DFT results

When a boron–phosphorus defect pair (B_Ge–P_Ge) in diamond-cubic Ge is calculated with DFT-HSE06 (remark: shallow levels aren't counted), the only thermodynamically stable charge state is 0 e.
When a germanium–germanium defect pair (Ge_Ga–Ge_Ga) in monoclinic Ga2O3 is calculated with DFT-HSE06 (remark: shallow levels aren't counted), the only thermodynamically stable charge state is 2 e.